[r²SCAN+rVV10] Hf(SeO4)2 in P-3m1 (remark: has imaginary modes; without LO-TO splitting): highest-frequency Γ mode without LO–TO splitting = 1039 1/cm
[MACE-MPA-0+D3(BJ) (machine-learned potential)] Zn2GeTe4 in I-42m (remark: without LO-TO splitting): highest-frequency Γ mode without LO–TO splitting = 213 1/cm
[r²SCAN0] Rb2ZrF6 in P-3m1 (remark: without LO-TO splitting): highest-frequency Γ mode without LO–TO splitting = 594 1/cm
[PBEsol] Cs2NaZnF6 in Fm-3m, under 4 GPa (remark: without LO-TO splitting): highest-frequency Γ mode without LO–TO splitting = 427 1/cm